Computed values

With PET-MAD-S 1.6+D3(BJ) (machine-learned potential), we obtain for alpha-NaCoO₂ a unit cell volume (hexagonal axes) of 109.9 Å³ and a number of formula units Z of 3.
Calculations on ScZn₂SbO₆ (R3, no. 146) with r²SCAN yield a unit cell volume (hexagonal axes) of 334.1 Å³, a number of formula units Z of 3 and a volume per atom of 11.14 Å³.
Calculations on BaMgAl2Ga (F222) with OFR2 yield a cell volume V of 482.9 Å³ and a number of formula units Z of 4.
With r2SCANh, we obtain for chalcopyrite LiInSe2 (I-42d) a unit cell volume of 418.6 Å³ and a number of atoms in the cell of 16.
Calculations on cubic Laves phase LuAl₂ (Fd3̄m, no. 227) with GGA-PBEsol yield a volume of the conventional unit cell of 452.7 Å³, a number of atoms in the cell of 24 and a volume per atom of 18.86 Å³.
With r²SCAN, we obtain for Ti₃MoIr (Cmcm, no. 63) a volume of the conventional unit cell (20 atoms) of 312.0 Å³.
With r2SCAN+D3(BJ), we obtain for Y₆P₃TeSe₂ (C2/m, no. 12) a conventional cell volume (Z = 2) of 574.3 Å³.
With r2SCAN+D3(BJ), we obtain for C₂H₅F₆N₂Sb (P2₁/c, no. 14) a unit cell volume of 692.1 Å³, a number of atoms in the cell of 64 and a volume per atom of 10.81 Å³.
Calculations on La₃V₂N₆ (I4/mmm, no. 139) with r²SCAN yield a unit cell volume of 304.2 Å³, a number of atoms in the cell of 22 and a volume per atom of 13.83 Å³.
With PET-MAD-S 1.6+D3(BJ) (machine-learned potential), we obtain for CsBrF (I4/mmm, no. 139) a cell volume V (Z = 4) of 364.9 Å³ and a volume per atom of 30.40 Å³.
Calculations on TaNb₄ (I4/m, no. 87) with HSE03 yield a volume of the unit cell of 178.8 Å³ and a number of atoms in the cell of 10.
Calculations on SO₃ (P2₁/c, no. 14) with r2SCAN+rVV10 yield a conventional cell volume of 203.2 Å³, a number of atoms in the cell of 16 and a volume per atom of 12.70 Å³.
With optPBE-vdW, we obtain for FeCo₂Ni₉ (P4/mmm, no. 123) a unit cell volume of 132.4 Å³ and a number of atoms in the cell of 12.
With GGA-PBE, we obtain for FeOCl·2H2O (P21) a volume of the unit cell of 290.3 Å³ and a number of formula units Z of 2.
With GGA-PBEsol, we obtain for Ca₆NiRhCu₂ (Pm, no. 6) a unit cell volume of 240.7 Å³ and a number of formula units Z of 1.
With r²SCAN, we obtain for Zr₃Pb₂C₂ (P3̄m1, no. 164) a cell volume V of 132.7 Å³, a number of formula units Z of 1 and a volume per atom of 18.95 Å³.
Calculations on Sc2Ge2O7 (C2/c) with GGA-PBEsol yield a volume of the unit cell (Z = 4) of 544.3 Å³.
Calculations on LiBSe₂ (I4̄2d, no. 122) with HSE yield a conventional cell volume of 281.0 Å³ and a number of atoms in the cell of 16.
Calculations on Cu₂SnO₃ (C2/m, no. 12) with r²SCAN yield a cell volume of 309.6 Å³ and a number of atoms in the cell of 24.
Calculations on Au6Cu (P4/mmm) with SOGGA yield a unit cell volume of 121.2 Å³, a number of atoms in the cell of 7 and a volume per atom of 17.31 Å³.
With optB88-vdW, we obtain for ZrGa₃ (I4/mmm, no. 139) a unit cell volume of 143.2 Å³, a number of formula units Z of 2 and a volume per atom of 17.90 Å³.
With r²SCAN, we obtain for Na3MgNbO5 (P-1) a conventional cell volume of 226.2 Å³, a number of formula units Z of 2 and a volume per atom of 11.31 Å³.
With r²SCAN, we obtain for WMn₃Ni₁₂ (P4/mmm, no. 123) a conventional cell volume (16 atoms) of 181.1 Å³.
With r2SCAN+rVV10, we obtain for Ba₂AlSe₃ (C2/m, no. 12) a unit cell volume (24 atoms) of 818.9 Å³ and a volume per atom of 34.12 Å³.